Compound & Space group & System & Functional & Sommerfeld coefficient γ [mJ/(mol K²)] \\
\hline
tetragonal ZrGaNi$_6$ & P4/mmm & - & PBEsol+DMFT & 18.448 \\
hexagonal VFeSb & P6$_3$/mmc & - & PBEsol+DMFT & 18.486 \\
Ir & - & film with its surfaces parallel to the (0001) planes, thickness of about 13 Å, with substitution of the outermost Ir by Pd & PBEsol+DMFT & 2.573 \\
RhZn2Ga & P21/m & - & PBEsol+DMFT & 3.476 \\
tetragonal Ti$_4$Ir$_2$Co$_4$NiPtAl$_4$ & I$\bar{4}$2m & [001] axis strained uniaxially by +2% & PBEsol+DMFT & 66.78 \\
orthorhombic Y$_2$Ni$_2$Al & Immm & - & PBEsol+DMFT & 8.960 \\
1T-PdSe$_2$ & - & - & PBEsol+DMFT & 3.024 \\
Cr$_2$AlB$_2$ MAB phase & - & - & PBEsol+DMFT & 6.710 \\
cubic TiOsGa$_2$ & F$\bar{4}$3m & - & PBEsol+DMFT & 1.928 \\
trigonal V$_3$S$_2$Te$_4$ & P3m1 & - & PBEsol+DMFT & 51.345 \\
monoclinic TaVSi$_6$C$_8$ & Pm & [100] axis strained uniaxially by +1.5% & PBEsol+DMFT & 23.47 \\
ScTiAl4 & F-43m & on the lattice of ScHfAl4 & PBEsol+DMFT & 7.314 \\
cubic Co$_3$Al & Fm$\bar{3}$m & - & PBEsol+DMFT & 101.88 \\
orthorhombic Hf$_3$TiN$_2$ & Amm2 & - & PBEsol+DMFT & 6.966 \\
hexagonal Ni$_3$Sb & P6$_3$/mmc & at p = 5 GPa & PBEsol+DMFT & 11.056 \\
cubic Ru$_7$Co & Fm$\bar{3}$m & - & PBEsol+DMFT & 24.880 \\
beta-TiPt & - & - & PBEsol+DMFT & 7.440 \\
trigonal CoNi$_2$In$_2$ & P3m1 & - & PBEsol+DMFT & 28.630 \\
Co12Cu3Pd & P-6m2 & - & PBEsol+DMFT & 242.2 \\
LaMnRuP2 & I-4m2 & - & PBEsol+DMFT & 11.445 \\
tetragonal ZnLaRu$_2$Ge$_2$ & P4mm & - & PBEsol+DMFT & 5.832 \\
monoclinic FeCr$_2$S$_4$ & C2/m & - & PBEsol+DMFT & 20.300 \\
orthorhombic Pt$_2$Rh$_3$Au$_4$ & Fmm2 & - & PBEsol+DMFT & 54.459 \\
orthorhombic VIr & Cmcm & - & PBEsol+DMFT & 3.438 \\